DFT results

r²SCAN gives a dilute Ge impurity in Nb5TiC6 (C2/m) an E_sol(Ge) of 3.53 eV, a ΔH_sol(Ge) at saturation of 3.53 eV and a relaxation volume of the Ge solute of 1.7 Å3.